Simulation summary

formula	symmetry	functional	unit cell volume (8 atoms) [Å³]
Co-Ru-In compound CoRu6In	P4/mmm, no. 123	DFT-r2SCAN	112.2